First-principles data

Calculations on positive charge carriers (holes) in PbSe [P6₃mc, no. 186] with HSE06 with spin–orbit coupling yield a maximum power factor per unit relaxation time (PF/τ) for Seebeck magnitudes ≥ 100 μV/K at 300 K of 2.0 ×10¹⁰ W/(m K² s), a maximum power factor per unit relaxation time (PF/τ) for Seebeck magnitudes ≥ 100 μV/K at 600 K of 17 ×10¹⁰ W/(m K² s) and a maximum power factor per unit relaxation time (PF/τ) for Seebeck magnitudes ≥ 100 μV/K at 900 K of 35 ×10¹⁰ W/(m K² s). With HSE06 with spin–orbit coupling, we obtain for positive charge carriers (holes) in MgZn₂S₃ [Imm2, no. 44] a (PF/τ)_max (300 K) of 18 ×10¹⁰ W/(m K² s), a (PF/τ)_max (600 K) of 53 ×10¹⁰ W/(m K² s) and a (PF/τ)_max (900 K) of 87 ×10¹⁰ W/(m K² s). Calculations on electron carriers in monoclinic LiErO₂ with HSE06 hybrid DFT yield a (PF/τ)_max (300 K) of 2.8 ×10¹⁰ W/(m K² s), a (PF/τ)_max (600 K) of 7.8 ×10¹⁰ W/(m K² s) and a (PF/τ)_max (900 K) of 14 ×10¹⁰ W/(m K² s). Calculations on positive charge carriers (holes) in Sn₂SeS₃ [Pm, no. 6] with HSE06 with spin–orbit coupling yield a (PF/τ)_max (300 K) of 11 ×10¹⁰ W/(m K² s), a (PF/τ)_max (600 K) of 23 ×10¹⁰ W/(m K² s) and a (PF/τ)_max (900 K) of 38 ×10¹⁰ W/(m K² s). With r2SCAN with spin–orbit coupling, we obtain for electrons in PbBPO5 [P3121] a (PF/τ)_max (300 K) of 8.4 ×10¹⁰ W/(m K² s), a (PF/τ)_max (600 K) of 12 ×10¹⁰ W/(m K² s) and a (PF/τ)_max (900 K) of 14 ×10¹⁰ W/(m K² s). Calculations on positive charge carriers (holes) in ilmenite-type ZnSiO₃ [R3̄, no. 148] with r2SCAN with spin–orbit coupling yield a (PF/τ)_max (300 K) of 41 ×10¹⁰ W/(m K² s), a (PF/τ)_max (600 K) of 57 ×10¹⁰ W/(m K² s) and a (PF/τ)_max (900 K) of 62 ×10¹⁰ W/(m K² s). Calculations on positive charge carriers (holes) in Hf₂Ni₂GaBi [I4̄2d, no. 122] with HSE06 with spin–orbit coupling yield a (PF/τ)_max (300 K) of 15 ×10¹⁰ W/(m K² s), a (PF/τ)_max (600 K) of 38 ×10¹⁰ W/(m K² s) and a (PF/τ)_max (900 K) of 58 ×10¹⁰ W/(m K² s). Calculations on electron carriers in CuAl₃Se₅ [P1, no. 1] with HSE06 with spin–orbit coupling yield a maximum power factor per unit relaxation time (PF/τ) for Seebeck magnitudes ≥ 100 μV/K at 300 K of 2.4 ×10¹⁰ W/(m K² s).